First-principles data

At the DFT-r2SCAN level, NdPS [#62] (for T = 300 K) shows an ω at 50% κ_ph accumulation (100 nm grains) of 76 1/cm and an ω at 90% κ_ph accumulation (100 nm grains) of 156 1/cm. At the DFT-r2SCAN level, Cd2OSe [#36] (for T = 300 K) shows an ω at 50% κ_ph accumulation (100 nm grains) of 46 1/cm and an ω at 90% κ_ph accumulation (100 nm grains) of 156 1/cm. At the DFT-r2SCAN level, LiPdAlF6 [#163] (for T = 300 K) shows an ω at 50% κ_ph accumulation (100 nm grains) of 79 1/cm and an ω at 90% κ_ph accumulation (100 nm grains) of 152 1/cm. According to DFT-r2SCAN, Ba4ZrO6 [#167] (for T = 300 K) has an ω at 50% κ_ph accumulation (100 nm grains) of 59 1/cm and an ω at 90% κ_ph accumulation (100 nm grains) of 213 1/cm. According to DFT-r2SCAN, CaP2S6 [#15] (for T = 600 K) has an ω at 50% κ_ph accumulation (100 nm grains) of 59 1/cm and an ω at 90% κ_ph accumulation (100 nm grains) of 461 1/cm. At the DFT-r2SCAN level, Ba3P14 [#14] (for T = 600 K) shows an ω at 50% κ_ph accumulation (100 nm grains) of 30 1/cm and an ω at 90% κ_ph accumulation (100 nm grains) of 79 1/cm. At the DFT-r2SCAN level, La4CuO7 [#12] (for T = 600 K) shows an ω at 50% κ_ph accumulation (100 nm grains) of 64 1/cm and an ω at 90% κ_ph accumulation (100 nm grains) of 287 1/cm. According to r2SCAN+U+rVV10, Co3MnO8 [#166] (for T = 600 K) has an ω at 50% κ_ph accumulation (100 nm grains) of 163 1/cm and an ω at 90% κ_ph accumulation (100 nm grains) of 333 1/cm. At the DFT-r2SCAN level, TlScS2 [#194] (for T = 300 K) shows an ω at 50% κ_ph accumulation (100 nm grains) of 133 1/cm and an ω at 90% κ_ph accumulation (100 nm grains) of 276 1/cm. According to r2SCAN+U, iron oxyfluoride [#62] (for T = 300 K) has an ω at 50% κ_ph accumulation (100 nm grains) of 102 1/cm and an ω at 90% κ_ph accumulation (100 nm grains) of 315 1/cm. At the DFT-r2SCAN level, orthorhombic Pr2SiO4Te (for T = 600 K) shows an ω at 50% κ_ph accumulation (100 nm grains) of 64 1/cm and an ω at 90% κ_ph accumulation (100 nm grains) of 276 1/cm. At the DFT-r2SCAN level, Ca2RhSbO6 [#14] (for T = 300 K) shows an ω at 50% κ_ph accumulation (100 nm grains) of 96 1/cm and an ω at 90% κ_ph accumulation (100 nm grains) of 296 1/cm. At the r2SCAN+rVV10 level, Ba3YInS6 [R-3c] (at 300 K) shows an ω at 50% κ_ph accumulation (100 nm grains) of 49 1/cm and an ω at 90% κ_ph accumulation (100 nm grains) of 171 1/cm. At the r2SCAN+rVV10 level, ordered Ga0.2Al0.8Sb [#44] (for T = 600 K) shows an ω at 50% κ_ph accumulation (100 nm grains) of 62 1/cm and an ω at 90% κ_ph accumulation (100 nm grains) of 116 1/cm. According to r2SCAN+rVV10, BaAu2GeSe2S2 [#5] (for T = 300 K) has an ω at 50% κ_ph accumulation (100 nm grains) of 30 1/cm and an ω at 90% κ_ph accumulation (100 nm grains) of 69 1/cm. According to DFT-r2SCAN, ZrFeRhAl [#216] (for T = 600 K) has an ω at 50% κ_ph accumulation (100 nm grains) of 119 1/cm and an ω at 90% κ_ph accumulation (100 nm grains) of 225 1/cm.